Calculated properties

PbSnNF (Amm2) by LDA => volume of the conventional unit cell 143.2 Å³, number of atoms in the cell 8, volume per atom 17.90 Å³
TiVGe₄ (F222) by r²SCAN => volume of the conventional unit cell (24 atoms) 362.8 Å³
ZnCr₂Mn₂O₈ (Cmce) by PBE+U => volume of the conventional unit cell 600.6 Å³, number of atoms in the cell 52
Ti₃NbSi₂ (Cmcm) by GGA-PBEsol => volume of the conventional unit cell 367.0 Å³, number of formula units Z 4
Ti₃Zn₂Ga (P3̄m1) by LDA => volume of the conventional unit cell (Z = 1) 87.21 Å³
YTe (P6₃/mmc) by r2SCAN+rVV10 => volume of the conventional unit cell (Z = 2) 117.2 Å³, volume per atom 29.31 Å³
SrPdSe (I4/mmm) by r²SCAN => volume of the conventional unit cell 698.2 Å³, number of atoms in the cell 24
PdAgO₂ (P6₃/mmc) by r²SCAN => volume of the conventional unit cell 107.6 Å³, number of atoms in the cell 8
V₃Ni₂ (I4/mmm) by vdW-DF3-opt1 => volume of the conventional unit cell 117.7 Å³, number of formula units Z 2, volume per atom 11.77 Å³
CuAuTe (Pnma) by r²SCAN => volume of the conventional unit cell (12 atoms) 250.6 Å³, volume per atom 20.88 Å³
BiSbP₂O₈ (Pm) by LDA => volume of the conventional unit cell 156.1 Å³, number of formula units Z 1, volume per atom 13.01 Å³
Sn₂Si₄C₅Ge (Pm) by GGA-PBE => volume of the conventional unit cell 166.4 Å³, number of atoms in the cell 12, volume per atom 13.87 Å³